According to r2SCAN+U shifted to the HSE06 gap, triclinic nickel oxide (Ni₁₅O₂₈) [P1̄, #2] has a calculated onset above band gap of 0.32 eV, an onset of direct absorption at 10 per μm of 3.22 eV, a direct absorption at 589 nm of 0.13 per μm and an efficiency of an ideal solar cell 0.5 μm thick by direct absorption of 14.1 %.
At the r2SCAN shifted to the HSE06 gap level, BeZnSi2As4 [I-4] shows a calculated onset above band gap of 0.78 eV, an onset of direct absorption at 10 per μm of 2.91 eV, a direct absorption at 589 nm of 0.22 per μm and an efficiency of an ideal solar cell 0.5 μm thick by direct absorption of 11.2 %.
According to r2SCAN+rVV10 shifted to the HSE06 gap, orthorhombic strontium aluminum antimonide (Sr₃AlSb₃) [Cmce, #64] has a calculated onset above band gap of 0.45 eV, an onset of direct absorption at 10 per μm of 1.99 eV, a direct absorption at 589 nm of 12 per μm and an efficiency of an ideal solar cell 0.5 μm thick by direct absorption of 21.9 %.
According to r2SCAN+rVV10 shifted to the HSE06 gap, monoclinic potassium tin arsenide (K₅SnAs₃) [P2₁/c, #14] has a calculated onset above band gap of 0.12 eV, an onset of direct absorption at 10 per μm of 2.04 eV, a direct absorption at 589 nm of 14 per μm and an efficiency of an ideal solar cell 0.5 μm thick by direct absorption of 29.9 %.
According to r2SCAN shifted to the HSE06 gap, tetragonal RaNH [I4mm, #107] has a calculated onset above band gap of 0.59 eV, an onset of direct absorption at 10 per μm of 3.79 eV, a direct absorption at 589 nm of 0.00 per μm and an efficiency of an ideal solar cell 0.5 μm thick by direct absorption of 9.5 %.
According to r2SCAN+rVV10 shifted to the HSE06 gap, rhombohedral potassium bismuth titanium sulfide (K₃Bi₃TiS₈) [R3̄m, #166] has a calculated onset above band gap of 0.00 eV, an onset of direct absorption at 10 per μm of 2.02 eV and an efficiency of an ideal solar cell 0.5 μm thick by direct absorption of 22.5 %.
At the r2SCAN shifted to the HSE06 gap level, orthorhombic thallium thulium copper sulfide (TlTm₂CuS₄) [Cmcm, #63] (remark: 4f levels left out) shows a calculated onset above band gap of 0.60 eV, an onset of direct absorption at 10 per μm of 3.70 eV, a direct absorption at 589 nm of 0.00 per μm and an efficiency of an ideal solar cell 0.5 μm thick by direct absorption of 7.6 %.
According to r2SCAN+U shifted to the HSE06 gap, RaFeTeO6 [P312] has a calculated onset above band gap of 0.08 eV and an efficiency of an ideal solar cell 0.5 μm thick by direct absorption of 25.5 %.
According to r2SCAN+rVV10 shifted to the HSE06 gap, tetragonal thallium gallium bromide (Tl₄GaBr₅) [I4/mmm, #139] has a calculated onset above band gap of 0.03 eV, an onset of direct absorption at 10 per μm of 3.55 eV, a direct absorption at 589 nm of 0.00 per μm and an efficiency of an ideal solar cell 0.5 μm thick by direct absorption of 10.5 %.
According to r2SCAN shifted to the HSE06 gap, orthorhombic NaGe₃AsP₂ [Pmc2₁, #26] has a calculated onset above band gap of 0.31 eV, an onset of direct absorption at 10 per μm of 2.70 eV, a direct absorption at 589 nm of 1.9 per μm and an efficiency of an ideal solar cell 0.5 μm thick by direct absorption of 18.7 %.
At the r2SCAN+rVV10 shifted to the HSE06 gap level, monoclinic sodium silver tin fluoride (NaAg₂SnF₈) [P2/m, #10] shows a calculated onset above band gap of 0.03 eV and an onset of direct absorption at 10 per μm of 1.22 eV.
According to r2SCAN shifted to the HSE06 gap, monoclinic sodium actinium niobium nitride (NaAcNbN₃) [C2/c, #15] has a calculated onset above band gap of 0.59 eV, an onset of direct absorption at 10 per μm of 2.74 eV, a direct absorption at 589 nm of 0.14 per μm and an efficiency of an ideal solar cell 0.5 μm thick by direct absorption of 12.9 %.
At the r2SCAN shifted to the HSE06 gap with spin–orbit coupling level, orthorhombic Sb₂Te₂S [Pnma, #62] shows a calculated onset above band gap of 0.08 eV, an onset of direct absorption at 10 per μm of 0.52 eV, a direct absorption at 589 nm of 62 per μm and an efficiency of an ideal solar cell 0.5 μm thick by direct absorption of 7.5 %.
At the r2SCAN shifted to the HSE06 gap level, orthorhombic Tl₅SbO₅ [Cmc2₁, #36] shows a calculated onset above band gap of 0.41 eV, an onset of direct absorption at 10 per μm of 2.87 eV, a direct absorption at 589 nm of 0.00 per μm and an efficiency of an ideal solar cell 0.5 μm thick by direct absorption of 11.6 %.
At the r2SCAN+U shifted to the HSE06 gap level, U2PuO6 [Immm] shows a calculated onset above band gap of 0.11 eV, an onset of direct absorption at 10 per μm of 1.04 eV, a direct absorption at 589 nm of 5.3 per μm and an efficiency of an ideal solar cell 0.5 μm thick by direct absorption of 26.5 %.
At the r2SCAN+U shifted to the HSE06 gap level, Cr2RhWO8 [Cmmm] shows a calculated onset above band gap of 0.02 eV, an onset of direct absorption at 10 per μm of 1.24 eV and an efficiency of an ideal solar cell 0.5 μm thick by direct absorption of 32.4 %.